Q: What does DFT-PBEsol give for rock-salt tin monoselenide [Fm-3m]?
A: The unit cell volume (8 atoms) is 210.2 Å³.

Q: What does DFT-PBEsol give for triclinic Mo4SrBa3O16 [P1]?
A: The unit cell volume is 380.6 Å³ and the number of formula units Z is 1.

Task: estimate the MACE-MPA-0 (machine-learned potential) result for cubic HfPbSr2O6 [Fm-3m].
Answer: unit cell volume 594.6 Å³ and number of formula units Z 4

Q: What does PET-OMat-S (machine-learned potential) give for trigonal Al2GaPAs2 [P3m1]?
A: The unit cell volume is 136.0 Å³ and the number of formula units Z is 1.

Task: estimate the DFT-r2SCAN result for triclinic tungsten(VI) oxide.
Answer: unit cell volume 428.2 Å³ and number of atoms in the cell 32

Task: estimate the BEEF-vdW result for tetragonal CuPd2Hf [P4/mmm].
Answer: unit cell volume 65.15 Å³ and number of formula units Z 1

Task: estimate the PET-MAD-S 1.6 (machine-learned potential) result for MgZr2Mo [P4/mmm].
Answer: unit cell volume 84.34 Å³ and number of atoms in the cell 4

Q: What does DFT-PBEsol give for orthorhombic InNi2Sb [Pmn21]?
A: The unit cell volume is 128.4 Å³, the number of formula units Z is 2 and the volume per atom is 16.04 Å³.

Q: What does PET-OMAD-S (machine-learned potential) give for trigonal ordered PbSn2Se2.5Te0.5 [P3m1]?
A: The unit cell volume (12 atoms) is 333.1 Å³.

Q: What does DFT-r2SCAN give for tetragonal Fe2MoSi [I4/mmm]?
A: The unit cell volume (8 atoms) is 95.40 Å³ and the volume per atom is 11.93 Å³.

Q: What does DFT-PBE give for Ti3InN [Pm-3m]?
A: The unit cell volume is 74.12 Å³, the number of atoms in the cell is 5 and the volume per atom is 14.82 Å³.

Q: What does PET-OMat-S (machine-learned potential) give for cubic Ti3ScN4 [Pm-3m]?
A: The unit cell volume (Z = 1) is 80.23 Å³.